When CaNi4P2 [P42/mnm] is calculated with DFT-r2SCAN, the density ρ is 6.29 g/cc, the ΔE vs. competing phases is 17 meV atom⁻¹, the cohesion energy is 4.63 eV atom⁻¹ and the density of states at the Fermi level is 0.62 per eV per atom.

When Ca2Mo3O8 [Cm] is calculated with DFT-r2SCAN, the density ρ is 5.11 g/cc, the ΔE vs. competing phases is 71 meV atom⁻¹ and the cohesion energy is 5.83 eV atom⁻¹.

When Sr2TiPt4Ga3 [P-4m2] is calculated with DFT-r2SCAN, the density ρ is 10.2 g/cc.

We ran DFT-r2SCAN on Zr3Ni4Sn3 [I-4m2] and found that its density ρ is 8.15 g/cc, its ΔE vs. competing phases is 65 meV atom⁻¹, its cohesion energy is 5.16 eV atom⁻¹ and its density of states at the Fermi level is 0.40 per eV per atom.

When melt-quenched amorphous 35.1Ta2O5–25.7ZnO–23TiO2–16.2GeO2 (mol%) is calculated with r2SCAN+rVV10 (remark: a learned potential made the glass), the density ρ is 6.55 g/cc.

We ran DFT-r2SCAN on HgB2S2 [P-3m1] and found that its density ρ is 5.65 g/cc, its ΔE vs. competing phases is 41 meV atom⁻¹, its cohesion energy is 4.07 eV atom⁻¹ and its density of states at the Fermi level is 0.02 per eV per atom.

We ran DFT-HSE06 on Rb2Se5 [C2/m] and found that its density ρ is 4.161 g/cc, its average nearest-neighbor distance is 2.721 Å, its cell parameter a is 11.15 Å, its b is 8.617 Å, its lattice constant c is 5.169 Å and its conventional unit cell angle β is 114.6 °.

When MoAuZn [P4mm] is calculated with DFT-r2SCAN, the density ρ is 12.82 g/cc, the average nearest-neighbor distance is 2.718 Å, the cell parameter a is 2.718 Å, the lattice constant c is 12.56 Å and the average distance from the Au site to its 12 nearest neighbors is 2.832 Å.

We ran r2SCAN+rVV10 on CaTh3N4 [Pm-3m] and found that its density ρ is 9.86 g/cc, its ΔE vs. competing phases is 15 meV atom⁻¹, its cohesion energy is 6.79 eV atom⁻¹ and its density of states at the Fermi level is 0.24 per eV per atom.

We ran r2SCAN+rVV10 on melt-quenched amorphous Sb55Ge13Te32 (remark: a learned potential made the glass) and found that its density ρ is 5.930 g/cc, its Young's modulus is 27.091 GPa, its mean coordination is 2.943, its average bond length d_avg is 2.837 Å and its energy of formation ΔE_f is 0.081 eV atom⁻¹.

We ran DFT-HSE06 on ZrSi5N8 [F-43m] and found that its density ρ is 4.482 g/cc, its average nearest-neighbor distance is 1.851 Å, its cell parameter a is 7.986 Å, its average distance between Si and its 4 nearest neighbours is 1.867 Å and its average distance between Zr and its 4 nearest neighbours is 1.970 Å.

We ran DFT-r2SCAN on Ac3PbC [Pm-3m] and found that its density ρ is 9.10 g/cc, its ΔE vs. competing phases is 85 meV atom⁻¹, its cohesion energy is 4.57 eV atom⁻¹ and its density of states at the Fermi level is 0.51 per eV per atom.

When eta-Hf3N2 [R-3m] is calculated with DFT-r2SCAN, the density ρ is 13.53 g/cc, the ΔE vs. competing phases is -27 meV atom⁻¹, the cohesion energy is 7.40 eV atom⁻¹ and the density of states at the Fermi level is 0.25 per eV per atom.

We ran DFT-r2SCAN on CuAsO4 [C2/c] and found that its density ρ is 4.15 g/cc, its ΔE vs. competing phases is 58 meV atom⁻¹ and its cohesion energy is 3.98 eV atom⁻¹.

When amorphous Al62Si38 oxynitride with 12% N is calculated with r2SCAN+rVV10 (remark: a learned potential made the glass), the density ρ is 2.851 g/cc, the Young's modulus is 123.484 GPa, the cation coordination number (mean) is 4.304, the average bond length d_avg is 1.757 Å and the energy of formation ΔE_f is -2.834 eV atom⁻¹.

When 3R-AgGaO2 is calculated with DFT-r2SCAN, the density ρ is 7.27 g/cc, the ΔE vs. competing phases is -63 meV atom⁻¹ and the cohesion energy is 4.27 eV atom⁻¹.